r2SCAN+rVV10 predicts that CdIn₃SbTe₄ (Pa3̄, no. 205) has a total spin moment per formula unit of 0.00 μB. BEEF-vdW predicts that RuRhCo₄ (C2/m, no. 12) (remark: another spin order may be lower) has a total spin moment per formula unit of 8.46 μB.